[PBEsol+DMFT] RuIrCo (No. 156), under 12 GPa: linear specific heat coefficient γ = 17.193 mJ/(mol K²)
[r²SCAN] Ti₂Ta₂VB₆ (No. 65): ΔE_hull = 83 meV atom⁻¹, cohesive energy E_c = 7.00 eV atom⁻¹, DOS at the Fermi level = 0.19 per eV per atom, γ_band = 5.1 mJ/(mol K²), calculated density = 8.65 g/cc, SOC-corrected formation energy = -0.899 eV atom⁻¹
[r²SCAN] B20 chromium monosilicide (CrSi): constant-volume heat capacity (Cv, 50 K) = 3.8 J/(mol K), constant-volume heat capacity (Cv, 100 K) = 17.6 J/(mol K), constant-volume heat capacity (Cv, 200 K) = 35.8 J/(mol K), constant-volume heat capacity (Cv, 298 K) = 42.6 J/(mol K), constant-volume heat capacity (Cv, 600 K) = 47.8 J/(mol K), constant-volume heat capacity (Cv, 1000 K) = 49.2 J/(mol K); vs observed: heat capacity = 44.88 J/(mol K) (298.15 K)
[r²SCAN] Ca7Pd4Sn13 (P4/m): ΔE_hull = 20 meV atom⁻¹, cohesive energy E_c = 3.69 eV atom⁻¹, DOS at the Fermi level = 0.39 per eV per atom, γ_band = 22.1 mJ/(mol K²), calculated density = 6.12 g/cc, SOC-corrected formation energy = -0.635 eV atom⁻¹
[r²SCAN] Ca₂Pd₅Si₃ (No. 72): ΔE_hull = 58 meV atom⁻¹, cohesive energy E_c = 4.64 eV atom⁻¹, DOS at the Fermi level = 0.38 per eV per atom, γ_band = 8.9 mJ/(mol K²), calculated density = 6.42 g/cc
[r²SCAN] Ca₂TiPt₄Si₃ (No. 115): ΔE_hull = 48 meV atom⁻¹, cohesive energy E_c = 5.58 eV atom⁻¹, DOS at the Fermi level = 0.65 per eV per atom, γ_band = 15.3 mJ/(mol K²), calculated density = 9.32 g/cc, SOC-corrected formation energy = -1.018 eV atom⁻¹
[r²SCAN] EuCoOSe (P63mc): ΔE_hull = 0.0 meV atom⁻¹, cohesive energy E_c = 4.90 eV atom⁻¹, DOS at the Fermi level = 0.35 per eV per atom, γ_band = 3.28 mJ/(mol K²), calculated density = 6.78 g/cc
[r²SCAN] Ti3InO (Cmcm): ΔE_hull = 26 meV atom⁻¹, cohesive energy E_c = 5.13 eV atom⁻¹, DOS at the Fermi level = 0.53 per eV per atom, γ_band = 6.25 mJ/(mol K²), calculated density = 6.13 g/cc